First-principles data

compound	space group	functional	result
AuAg2Bi	P-6m2, #187	PBEsol	cell volume V (4 atoms) 81.72 Å³
FePd12Ag3	P4/mmm	r2SCAN	cell volume V 242.9 Å³; number of atoms in the cell 16